CsK2Tl3F6 in C2/m by r2SCAN => 6p-projected electron count per Tl site in the occupied bands 0.5, DOS-weighted average of E − E_VBM over occupied Tl 6p states -2.78 eV, 2p-projected electron count per F site in the occupied bands 5.7, DOS-weighted average of E − E_VBM over occupied F 2p states -2.21 eV